Calculated properties

compound & functional & remark & n-type Schottky barrier height [eV] & p-type Schottky barrier height [eV] \\
\hline
Ti$_{5}$Si$_{3}$–Si(001) interface, with Li segregated at the interface & r2SCAN with HSE06 band edges & this method failed its lab check & 0.29 & 0.83 \\